DFT results

CaSnSe2 in #123 by r2SCAN+rVV10 -> incompressibility 55 GPa
CaPt4Zn8 in #139 by DFT-r2SCAN -> incompressibility 126 GPa